First-principles data

ScFeC2 (P4/nmm); r²SCAN; vibrational free energy at 50 K: 76 meV atom⁻¹; vibrational free energy at 100 K: 75 meV atom⁻¹; vibrational free energy at 200 K: 68 meV atom⁻¹; vibrational free energy at 298 K: 54 meV atom⁻¹; vibrational free energy at 600 K: -23 meV atom⁻¹; vibrational free energy at 1000 K: -180 meV atom⁻¹
ZnInF3 (P6_3/mmc), (10-11) face; r²SCAN; surface ionization potential: 5.64 eV
melilite Sr2CoSi2O7; r²SCAN+U; bulk modulus B_0: 96 GPa
ordered Ta0.75Nb0.25Fe2 (R3m); r²SCAN; Nb magnetic moment: -0.10 Bohr magnetons
Pu3Al (Pm-3m); r²SCAN; calculated E_gap: 0.00 eV
PrMgRh (Pnma); r²SCAN; d_NN(Mg–Rh): 2.75 angstrom; d_NN(Pr–Rh): 3.02 angstrom
A15 V3Al; r²SCAN; imaginary part of the interband dielectric function at 0.5 eV: 79; imaginary part of the interband dielectric function at 0.75 eV: 51; imaginary part of the interband dielectric function at 1 eV: 39; imaginary part of the interband dielectric function at 1.25 eV: 35; imaginary part of the interband dielectric function at 1.5 eV: 30; imaginary part of the interband dielectric function at 2 eV: 27
In3Te4 (R-3m), strained +6.75% in shear between [11-20] and [0001]; BEEF-vdW; DOS within ~0.2 eV of E_F: 0.213 states/eV per atom